Simulation summary

[r²SCAN] Pt5AlP (space group P4/mmm): ε2^inter(3 eV) = 16, ε2^inter(5 eV) = 7.0
[r²SCAN] SmTl₃ (space group Pm3̄m, #221): average partial charge on samarium by Bader partitioning = 1.40 e, average partial charge on thallium by Bader partitioning = -0.47 e
[r2SCAN+U] YMnGaO₅ (space group Pbam, #55), 600 K: phonon frequency at 50% of cumulative κ_lat (grain size 100 nm) = 89 1/cm, phonon frequency at 90% of cumulative κ_lat (grain size 100 nm) = 286 1/cm
[r2SCAN with HSE06 band edges] ilmenite-type CuVO₃ (space group R3̄, #148), v_{V}, under the most favorable growth conditions for the defect (remark: further charges may be stable): E_f(q = -5, EF = E_VBM) = 6.78 eV
[r²SCAN] PrRu₂Si₂ (space group I4/mmm, #139), Ru-99 Mossbauer data: isomer shift at Ru nuclei with respect to a metallic Ru absorber = -0.30 mm/s, e²qQ for Ru = 0.45 mm/s, EFG Vzz (Ru) = 5.75 ×10²¹ V/m², ηQ(Ru) = 0.00
[r2SCAN with spin–orbit coupling] Zr₃Ni₄Bi₂Sb₂ (space group I4̄2m, #121): valence-band spin splitting = 35 meV, valence-band spin-splitting strength αv = 0.58 eV Å, conduction band spin-splitting energy = 0.00 meV, conduction-band spin-splitting coefficient α = 0.06 eV Å
[r²SCAN] (1 1 2̄) CsNb(PO₄)₂ surface (space group C2/m, #12), terminated by 2 O over O: computed Eg,surf = 2.24 eV
[r²SCAN] ZrFeNi (space group Imma, #74): magnetic moment = 0.0 μB/atom
[PBEsol] Hf₃SnH (space group Pm3̄m, #221): electronic density of states near the Fermi level (within about 0.2 eV) = 0.918 states/eV per atom, Hill-averaged shear modulus GH = 32.70 GPa, aggregate Young's modulus Y (VRH) = 90.43 GPa, C11 = 136.3 GPa, C12 = 124.7 GPa, C44 = 83.38 GPa
[PBEsol] SrCa₂Zn₃ (space group P4/mmm, #123): frequency of the lowest Γ-point optical mode (negative values denote imaginary frequencies) = 73.92 1/cm
[r2SCAN+rVV10] K₂ZrS₄ (space group Pbca, #61): m*_DOS (electrons) = 9.9 m0, effective density of states in the conduction band at room temperature = 7.9e+20 cm^-3, E_CB2 − E_CB1 = 0.00 eV, effective mass of holes = 2.0 m0, hole density-of-states effective mass = 4.0 m0, valence band effective density of states Nv at room temperature = 2e+20 cm^-3
[r²SCAN] CaRu2SiAs (space group I4mm): perceptual lightness L* = 74, color coordinate a* = -3, color parameter b* = 11, CIELAB chroma = 11
[r²SCAN] dimagnesium silicate (space group P3̄m1, #164): ΔE_hull = 66 meV per atom, cohesive energy per atom = 5.79 eV/atom, mass per unit volume = 3.20 g/cm^3 [experimental value: Mg2SiO4 (phase not stated): density = 3.21 g/cm³ (orthorhombic)]
[HSE06 with spin–orbit coupling] AlAs/GaAs interface on GaAs(110): conduction band discontinuity ΔEc (positive if higher in the second layer) = -0.0820 eV, valence band discontinuity ΔEv (positive if higher in the first layer) = -0.582 eV, computed bandgap of the first layer = 1.97 eV, computed bandgap of the second layer = 1.30 eV [experimental value: the interface of AlAs with GaAs: valence band offset = 0.4 eV (GaAs's edge is the higher, GaAs-AlAs sequence; reverse sequence differs); the interface of GaAs with AlAs: conduction band offset = 0.29 eV (AlAs's edge is the higher, 300 K)]
[HSE06] AlN (space group Fm-3m): computed band gap = 6.1 eV [experimental value: AlN (wurtzite, P63mc): band gap = 6.2 eV (300 K, direct)]
[r²SCAN] WFe₂Pt (space group P4/mmm, #123): bare conduction-electron plasma energy Ep = 4.16 eV, lowest principal unscreened plasma frequency = 4.05 eV, energy of the lowest-lying plasmon = 15.13 eV, Q_LSP (−ε′/ε″) at 633 nm = 0.16, solar absorptance of an opaque sample = 35 %, visible light transmittance of a 10 nm film = 16 %